Simulation summary

- PbBiVO5 (C2/m): r2SCAN volume of the conventional unit cell (Z = 4) 487.4 Å³
- Sc3RhO6 (R3): r2SCAN+rVV10 cell volume (hexagonal axes) 339.3 Å³, number of atoms in the cell 30
- Cs2RbKCd4P4 (C2/m): PET-OMat-S (machine-learned potential) unit cell volume 766.1 Å³, number of atoms in the cell 24, volume per atom 31.92 Å³
- Y4P2O3 (P-6m2): PBE unit cell volume (9 atoms) 165.8 Å³, volume per atom 18.43 Å³
- cubic NaCaF3: r2SCAN unit-cell volume (5 atoms) 84.69 Å³, volume per atom 16.94 Å³
- Sn6Cd2TeSe7 (I4/mmm): PET-OMAD-S (machine-learned potential) unit cell volume 827.3 Å³, number of formula units Z 2
- CmBr3·6H2O (P2/c): r2SCAN+rVV10 conventional cell volume (44 atoms) 536.8 Å³
- In2PAs (I-42d): r2SCAN unit-cell volume 433.2 Å³, number of atoms in the cell 16